DFT results

crystal, symmetry, theory, result
Sc₂HfIr₂, No. 164, r2SCAN, imaginary part of the interband dielectric function at 3 eV 11; imaginary part of the interband dielectric function at 5 eV 15
Li₂MgPd₂In₂, No. 166, r2SCAN, imaginary part of the interband dielectric function at 3 eV 6.5; imaginary part of the interband dielectric function at 5 eV 4.4
CaY2Sc, R3m, r2SCAN, imaginary part of the interband dielectric function at 3 eV 7.2; imaginary part of the interband dielectric function at 5 eV 3.3
Y3InO, P4/nmm, r2SCAN, imaginary part of the interband dielectric function at 3 eV 8.6; imaginary part of the interband dielectric function at 5 eV 5.8
MgCuZn₄, No. 51, r2SCAN, imaginary part of the interband dielectric function at 0.5 eV 135; imaginary part of the interband dielectric function at 0.75 eV 61; imaginary part of the interband dielectric function at 1 eV 36; imaginary part of the interband dielectric function at 1.25 eV 23; imaginary part of the interband dielectric function at 1.5 eV 20; imaginary part of the interband dielectric function at 2 eV 29
NbCuGeSi, No. 129, r2SCAN, imaginary part of the interband dielectric function at 0.5 eV 36; imaginary part of the interband dielectric function at 0.75 eV 28; imaginary part of the interband dielectric function at 1 eV 24; imaginary part of the interband dielectric function at 1.25 eV 19; imaginary part of the interband dielectric function at 1.5 eV 19; imaginary part of the interband dielectric function at 2 eV 29
La₂Pt₃CuSb₄, No. 115, r2SCAN, imaginary part of the interband dielectric function at 3 eV 12; imaginary part of the interband dielectric function at 5 eV 7.8
Ca₂LaMgN, No. 123, r²SCAN+rVV10, imaginary part of the interband dielectric function at 3 eV 7.8; imaginary part of the interband dielectric function at 5 eV 3.1
Pd₂Ag₈Au, No. 12, r2SCAN, imaginary part of the interband dielectric function at 0.5 eV 55; imaginary part of the interband dielectric function at 0.75 eV 17; imaginary part of the interband dielectric function at 1 eV 8.6; imaginary part of the interband dielectric function at 1.25 eV 6.6; imaginary part of the interband dielectric function at 1.5 eV 8.2; imaginary part of the interband dielectric function at 2 eV 8.4
Ag₃AuZn, No. 12, r2SCAN, imaginary part of the interband dielectric function at 3 eV 4.5; imaginary part of the interband dielectric function at 5 eV 3.9
Cu3SnS4, I-42m, r2SCAN, imaginary part of the interband dielectric function at 0.5 eV 20; imaginary part of the interband dielectric function at 0.75 eV 4.7; imaginary part of the interband dielectric function at 1 eV 2.2; imaginary part of the interband dielectric function at 1.25 eV 0.81; imaginary part of the interband dielectric function at 1.5 eV 0.64; imaginary part of the interband dielectric function at 2 eV 4.1
Ca4RuIn, C2/c, r2SCAN, imaginary part of the interband dielectric function at 0.5 eV 41; imaginary part of the interband dielectric function at 0.75 eV 36; imaginary part of the interband dielectric function at 1 eV 36; imaginary part of the interband dielectric function at 1.25 eV 30; imaginary part of the interband dielectric function at 1.5 eV 22; imaginary part of the interband dielectric function at 2 eV 14